Ti3CoCu2S8 (R-3m), phosphorus substituting for sulfur (P_S) (next to 1 Cu and 3 Ti), 1 of 16 replaced
functional: MACE-MPA-0 (machine-learned potential)
substitution energy: 1.3 eV